Computed values

Cs2RbMg3H9 (R-3m)
functional: vdW-DF2
unit cell volume (hexagonal axes, 45 atoms): 751.5 Å³

metaboric acid (HBO2) (Pca21)
functional: r²SCAN+rVV10
unit cell volume: 108.6 Å³
number of formula units Z: 4

1T-MnTe2 (P-3m1)
functional: rev-vdW-DF2
unit cell volume (Z = 1): 75.22 Å³

Hf2WIn (P4/mmm)
functional: PBEsol
unit cell volume: 77.99 Å³
number of atoms in the cell: 4

Pb1 S1 Se1 Sn2 Te1 (I4mm)
functional: revTPSS
unit cell volume (Z = 2): 340.1 Å³
volume per atom: 28.34 Å³

Cs13 Fe2 O5 (P321)
functional: r²SCAN
unit cell volume (20 atoms): 1363 Å³

Cu3Ti-type Cu3Sn
functional: BLYP
unit cell volume: 125.8 Å³
number of formula units Z: 2

rock-salt HgS (Fm-3m)
functional: CHGNet 0.3.0 (machine-learned potential)
unit cell volume: 173.9 Å³
number of formula units Z: 4
volume per atom: 21.73 Å³